[r2SCAN] Sr2Zn3In in Cm, No. 8: elastic tensor component C11 = 56.4 GPa, elastic tensor component C12 = 24.4 GPa, elastic tensor component C13 = 19.3 GPa, elastic tensor component C22 = 90.7 GPa, elastic tensor component C23 = 25.0 GPa, elastic tensor component C33 = 64.5 GPa
[r2SCAN] MgRh2B in Pmma, No. 51 (remark: elastically unstable): elastic tensor component C11 = 306 GPa, elastic tensor component C12 = 78.6 GPa, elastic tensor component C13 = 94.8 GPa, elastic tensor component C22 = 373 GPa, elastic tensor component C23 = 94.3 GPa, elastic tensor component C33 = 259 GPa
[r2SCAN] CaMgTi2O6 in R3, No. 146: elastic tensor component C15 = 16.9 GPa
[r²SCAN+rVV10] TbAl3Cl12 in P3_112, No. 151: elastic tensor component C11 = 13.3 GPa, elastic tensor component C12 = 8.7 GPa, elastic tensor component C13 = 4.4 GPa, elastic tensor component C33 = 14.8 GPa, elastic tensor component C44 = 2.9 GPa, elastic tensor component C15 = -0.2 GPa
[r2SCAN] Pt5Au3 in Cmmm, No. 65: elastic tensor component C11 = 259 GPa, elastic tensor component C12 = 193 GPa, elastic tensor component C13 = 201 GPa, elastic tensor component C22 = 256 GPa, elastic tensor component C23 = 214 GPa, elastic tensor component C33 = 256 GPa
[r²SCAN+U] Cr2O5 in P212121: elastic tensor component C11 = 124 GPa, elastic tensor component C12 = 19.0 GPa, elastic tensor component C13 = 23.5 GPa, elastic tensor component C22 = 58.2 GPa, elastic tensor component C23 = 43.2 GPa, elastic tensor component C33 = 73.2 GPa
[r2SCAN] Y2Pt3Zn in P6_3/mmc, No. 194: elastic tensor component C11 = 267 GPa, elastic tensor component C12 = 81.9 GPa, elastic tensor component C13 = 97.2 GPa, elastic tensor component C33 = 261 GPa, elastic tensor component C44 = 39.8 GPa
[r²SCAN+rVV10] SrLaSe2 in P4/mmm, No. 123: elastic tensor component C11 = 106 GPa, elastic tensor component C12 = 63.7 GPa, elastic tensor component C13 = 16.1 GPa, elastic tensor component C33 = 148 GPa, elastic tensor component C44 = 23.0 GPa, elastic tensor component C66 = 69.1 GPa